DFT results

We ran DFT (PBEsol) on C2 Cs1 Cu1 [P4_2/mmc, tetragonal] and found that its volume of the unit cell (Z = 2) is 217.8 Å³. When Al1 C2 Ga1 Ta4 [P-6m2, hexagonal] is calculated with PET-OMat-S (machine-learned potential), the volume of the conventional unit cell is 116.0 Å³ and the number of formula units Z is 1. When Ga2 In2 S1 Te3 [Fmm2, orthorhombic] is calculated with MACE-MPA-0 (machine-learned potential), the conventional cell volume (32 atoms) is 966.8 Å³. When BAl3N3Sb [P3m1] is calculated with r²SCAN+rVV10, the volume of the unit cell is 107.6 Å³, the number of formula units Z is 1 and the volume per atom is 13.45 Å³. We ran r²SCAN-L on Ga1 P1 Pd4 Zn1 [P4/mmm, tetragonal] and found that its volume of the conventional unit cell (Z = 1) is 105.6 Å³. When ThSe2 [Pnma] is calculated with r²SCAN+SOC, the cell volume (12 atoms) is 309.4 Å³ and the volume per atom is 25.78 Å³. We ran DFT (PBE) on Ca2 O8 Se1 W1 [I-4, tetragonal] and found that its unit cell volume (Z = 2) is 318.3 Å³. When Be1 F6 Lu1 Tl1 [P2_1/m, monoclinic] is calculated with DFT (r2SCAN), the cell volume is 241.6 Å³ and the number of atoms in the cell is 18. When Ca3 Ga2 N4 [C2/c, monoclinic] is calculated with hybrid DFT (HSE06), the cell volume V is 491.4 Å³, the number of atoms in the cell is 36 and the volume per atom is 13.65 Å³. We ran PBEsol+D3(BJ) on Cu2HgSnS2Te2 [Fmm2] and found that its volume of the unit cell (Z = 4) is 773.1 Å³ and its volume per atom is 24.16 Å³. When Mn5Pt2Pd3 [P2/m] is calculated with DFT (PBE), the cell volume V is 151.6 Å³ and the number of formula units Z is 1. When Ba2ScSnO6 [Fm-3m] is calculated with DFT (r2SCAN), the volume of the conventional unit cell (40 atoms) is 577.7 Å³. When Sc2InGaN4 [Pm] is calculated with PBE0, the cell volume V is 110.1 Å³, the number of formula units Z is 1 and the volume per atom is 13.76 Å³. We ran DFT (PBEsol) on Ca1 O2 Sr1 [R-3m, rhombohedral] and found that its conventional cell volume (hexagonal axes) is 182.8 Å³ and its number of formula units Z is 3. When Ge1 Hf3 Si2 V3 [P-62m, hexagonal] is calculated with DFT (LDA), the volume of the unit cell is 139.0 Å³, the number of atoms in the cell is 9 and the volume per atom is 15.45 Å³. When ZrTiFeAl3 [R3m] is calculated with DFT (r2SCAN) (remark: doubtful), the conventional cell volume (hexagonal axes, 18 atoms) is 289.3 Å³. We ran hybrid DFT (HSE06) on CuPt-ordered AlGaAs2 and found that its unit-cell volume (hexagonal axes) is 274.5 Å³, its number of atoms in the cell is 12 and its volume per atom is 22.88 Å³. When B1 Mo2 [P-31m, trigonal] is calculated with DFT (PBEsol), the unit cell volume is 115.5 Å³, the number of formula units Z is 3 and the volume per atom is 12.83 Å³. We ran SCAN+rVV10 on C3 Si2 [Imma, orthorhombic] and found that its unit cell volume is 191.4 Å³ and its number of atoms in the cell is 20. When Al1 Ga1 O3 [R3c, rhombohedral] is calculated with DFT (PBEsol), the conventional cell volume (hexagonal axes) is 273.4 Å³ and the number of formula units Z is 6. When Ca1 Mn2 O4 [I4_1/a, tetragonal] is calculated with DFT (PBEsol) (remark: not the ground state), the unit cell volume is 322.1 Å³ and the number of atoms in the cell is 28. We ran r²SCAN+rVV10 on F5 I1 Ru1 [P-1, triclinic] and found that its unit cell volume (14 atoms) is 238.0 Å³. We ran DFT (PBEsol) on YCuAl5 [P4/mmm] and found that its unit-cell volume (7 atoms) is 122.6 Å³. When Au9 Ca2 Zn8 [R-3m, rhombohedral] is calculated with DFT (r2SCAN), the unit-cell volume (hexagonal axes) is 1015 Å³ and the number of formula units Z is 3. We ran DFT (r2SCAN) on Sc2 Se1 Si1 [Cmcm, orthorhombic] and found that its cell volume (16 atoms) is 306.8 Å³. When SbGa2As3 [P3m1] is calculated with DFT (r2SCAN), the volume of the unit cell is 159.4 Å³ and the number of formula units Z is 1. We ran rev-vdW-DF2 on S4 Te1 Zr1 [C2/m, monoclinic] and found that its conventional cell volume (12 atoms) is 283.7 Å³. When Pt5 Ta1 Zn4 [P4/mmm, tetragonal] is calculated with DFT (r2SCAN), the conventional cell volume is 145.7 Å³ and the number of atoms in the cell is 10. When Ni3 Ta1 [P6_3/mmc, hexagonal] is calculated with SevenNet-0 (machine-learned potential), the conventional cell volume (Z = 2) is 98.01 Å³. We ran DFT (r2SCAN) on Ta2MoO6 [P42/mnm] and found that its cell volume (18 atoms) is 211.7 Å³ and its volume per atom is 11.76 Å³. We ran PET-MAD-S 1.6 (machine-learned potential) on Hf2V2C3N [R-3m] and found that its cell volume V (hexagonal axes) is 252.9 Å³ and its number of atoms in the cell is 24. When TaCrCN [R3m] is calculated with DFT (PBE), the unit-cell volume (hexagonal axes) is 120.4 Å³, the number of atoms in the cell is 12 and the volume per atom is 10.03 Å³.